{"formula": "gold(III) phosphate (AuPO₄)", "sg": "C2/c", "xc": "DFT (r2SCAN)", "heat of formation [eV atom⁻¹]": -1.44}
{"formula": "LiTaPt2", "sg": "C2/m", "xc": "DFT (r2SCAN)", "density ρ [g/cc]": 15.89, "E_coh per atom [eV atom⁻¹]": 5.79, "DOS at the Fermi level [per eV per atom]": 0.53}
{"formula": "Al₂YScO₆", "sg": "P4/mmm", "xc": "DFT (r2SCAN)", "harmonic average of the effective mass of holes over crystal directions [m0]": 0.713}
{"formula": "CuAg2Sn", "sg": "Fm-3m", "xc": "DFT-PBEsol", "lowest ω_opt(Γ) (< 0 if imaginary) [cm^-1]": 96.85}